Simulation summary

With r2SCAN, we obtain for RuMgO<sub>4</sub> (P2/c) (absolute temperature 600 K) a frequency below which heat is carried in 100 nm grains (50%) of 102 cm-1 and a frequency below which heat is carried in 100 nm grains (90%) of 285 cm-1.
Calculations on Ta<sub>2</sub>Ga<sub>2</sub>Cu<sub>3</sub>CaO<sub>12</sub> (Pn-3) (absolute temperature 300 K) with r2SCAN yield a frequency below which heat is carried in 100 nm grains (50%) of 78 cm-1 and a frequency below which heat is carried in 100 nm grains (90%) of 241 cm-1.